Formula; Symmetry; Method; Remark; Ratio of κph along the most conductive direction to that along the least conductive (300 K, Boltzmann equation, r²SCAN+U); Lowest directional κL at 300 K (r2SCAN+U, phonon BTE) [W/(m·K)]; r2SCAN+U direction-averaged lattice thermal conductivity κL at 300 K [W/(m·K)]
Mn6Sr12O23; P-1, no. 2; Boltzmann equation in r²SCAN+U; without scattering by spins; 1.29; 5.14; 5.84
TiMnSm2O6; P21/c, no. 14; Boltzmann equation in r²SCAN+U; without scattering by spins; 1.12; 3.63; 3.80